First-principles data

When a S dopant on a Cl site (SCl) in Si2PNCl2 in P3 is calculated with the study of a defect (r²SCAN+rVV10, against HSE06's band edges, with one trapped carrier's self-interaction removed), the defect's formation energy in mid-gap, under the growth that favours it is 0.71 eV. We ran the study of a defect (r²SCAN, against HSE06's band edges) on a B dopant on a Si site (BSi) in β-carborundum and found that its defect's formation energy in mid-gap, under the growth that favours it is 1.92 eV. We ran the study of a defect (r²SCAN, against HSE06's band edges) on Pt on Ti's site in BaSr3Ti4O12 in I4mm and found that its defect's formation energy in mid-gap, under the growth that favours it is 0.31 eV. We ran the study of a defect (r²SCAN, against HSE06's band edges, with one trapped carrier's self-interaction removed) on Pb on Ti's site in cubic SrTiO3 in Pm-3m and found that its defect's formation energy in mid-gap, under the growth that favours it is 1.22 eV. We ran the study of a defect (r²SCAN, against HSE06's band edges, with one trapped carrier's self-interaction removed) on an O dopant on a N site (ON) in YAl7N8 in Cm and found that its defect's formation energy in mid-gap, under the growth that favours it is -0.11 eV.